bcc Ta by DFT (r2SCAN) → energy required to separate the solid into free neutral atoms 7.90 eV per atom; vs measured: cohesive energy = 8.1 eV per atom (298 K)
Ca₃Pd₄Zn₂ (C2/m, No. 12) by DFT (r2SCAN) → enthalpy of formation -0.67 eV per atom
cubic ReO₃(111), terminated by half a plane of O, with Re beneath by DFT (r2SCAN) → directionally averaged tensile surface stress -2.9 N/m
ZrPt2Ga (P63/mmc) by DFT (LDA) → enthalpy of formation -1.03 eV per atom
Ti2Pt3Ga (P2/m) by DFT (r2SCAN) → average volume per atom 15.2 A^3/atom
TiCo₆Ge₆ (P6/mmm, No. 191), uniaxial [0001] strain of -2.25% by DFT (PBEsol) → electronic DOS in a window of about ±0.4 eV centered on the Fermi energy 0.728 states/eV per atom, E(ε) − E(0) 7.070 meV atom⁻¹, uniaxial normal stress (compression negative) -8.343 GPa
NbSi (Pnma, No. 62) by DFT (LDA) → electronic DOS in a window of about ±0.2 eV centered on the Fermi energy 0.550 states/eV per atom
P4/nmm HfSiS(001) on P4/nmm LaCuOS(001) by r²SCAN+rVV10 with HSE06 band edges (remark: this method failed a lab check: a barrier's change between two metals on one substrate) → Schottky barrier Φn 2.28 eV, Schottky barrier Φp 0.57 eV
HgPtCl₆ (C2/m, No. 12), sheet, number of layers: 3 by HSE06+D3 → average nearest-neighbour interatomic distance 2.349 Å, thickness between the outermost atoms 13.93 Å, mean interlayer d-spacing 5.339 Å
ZnO(101̄0) (P6₃mc) with a LiPd(101̄1) (P6̄m2) overlayer by r²SCAN+rVV10 → minimum atom–atom distance between film and substrate 1.86 Å, interface dipole (ID) -0.83 eV
Li₂CrO₂ (P3̄m1, No. 164) by DFT (r2SCAN) (remark: not the ground state; without LO-TO splitting) → highest optical phonon frequency at Γ 732 cm^-1
Rb₂AgNbS₄ (Fddd, No. 70), Nb_Ag defect, defect formation energy minimized over growth conditions by r²SCAN+rVV10 with HSE06 band edges → ΔEf(q = +1) with the Fermi energy at the VBM 1.22 eV, ΔEf(q = 0) with the Fermi energy at the VBM 2.50 eV, ΔEf(q = -1) with the Fermi energy at the VBM 5.41 eV, ΔEf(q = -2) with the Fermi energy at the VBM 9.44 eV
ZnIn2Te4 (I-42m) by r²SCAN+rVV10 → B/G ratio 1.84, speed of longitudinal sound waves 3.13 km/s, transverse sound velocity 1.75 km/s, average speed of sound 1.95 km/s, ΘD 180 K, minimal lattice thermal conductivity (k_min) 0.35 W/(m·K)
In3AlAs4 (P-43m) by r²SCAN+rVV10 → average linear thermal expansion coefficient at room temperature 5.0 10⁻⁶/K, mean CLTE, 300 K to 1000 K 5.5 10⁻⁶/K, direction-averaged linear thermal expansivity at room temperature from a full quasi-harmonic calculation 5.1 10⁻⁶/K, thermodynamic Gruneisen parameter (300 K) 0.65, thermal pressure coefficient at room temperature 0.95 MPa/K, zero-point lattice expansion ΔV/V 0.33 % of volume
ZnIn₂GeN₄ (Pc, No. 7), temperature: 600, bands: hse06, carriers: holes, doping: 19 by perturbation theory (r²SCAN) → clamped-ion permittivity ε∞ used for AMSET transport calculations 6.8
CSe (Pnma) by HSE06+D3 → lowest zone-center optical phonon frequency (negative if imaginary) -29.85 cm^-1
paraelectric Sn₂P₂S₆, holes by r²SCAN+SOC → 300 K Seebeck coefficient when doped to 1e+18 carriers per cubic centimeter 596 uV/K, 300 K Seebeck coefficient when doped to 1e+19 carriers per cubic centimeter 398 uV/K, 300 K Seebeck coefficient when doped to 1e+20 carriers per cubic centimeter 205 uV/K, 300 K Seebeck coefficient when doped to 1e+21 carriers per cubic centimeter 65 uV/K
Mg₂Al₂Se₅ (P3̄m1, No. 164), holes by r²SCAN+SOC → maximum power factor divided by relaxation time at room temperature with a Seebeck coefficient magnitude of at least 100 μV/K 2.5 ×10¹⁰ W/(m K² s)
Sr3Th2ZrAs6 (C2/m) by r²SCAN+rVV10 → principal component of the electric field gradient at the thorium site 4.31 ×10²¹ V/m², electric field gradient asymmetry η at the thorium nucleus 0.03, magnitude of e²qQ/h at the Th site 324 MHz, highest-frequency Th NQR line 97.2 MHz, principal component of the electric field gradient at the zirconium site -0.129 ×10²¹ V/m², electric field gradient asymmetry η at the zirconium nucleus 0.72
Pd₄Pt₄Ag (I4/mmm, No. 139) by DFT (PBEsol) → average volume per atom 14.9 A^3/atom
Rb₂NaAlO₃ (C2/m, No. 12) by hybrid DFT (HSE06) → calculated bandgap 4.35 eV
Tb2GeB2O8 (Pbcn) by r²SCAN shifted to the HSE06 gap → n (E ∥ a, λ = 589 nm) 1.87, refractive index n along [010] at λ = 589 nm 1.83, refractive index n in the crystallographic c direction at λ = 589 nm 1.83
PdTiSe₄ (P2/m, No. 10) by r²SCAN+rVV10 → shear modulus 17.3 GPa, modulus of elasticity 44.6 GPa, ν 0.29, ρ_calc 5.99 g/cc, bulk modulus under hydrostatic loading 26.8 GPa, universal elastic anisotropy index 3.7
ordered Mg₀.₂₅Cd₀.₅Zn₀.₂₅Se (I4̄, No. 82) by r²SCAN+SOC → Seebeck coefficient S (undoped, DOS scattering, 900 K) -922 uV/K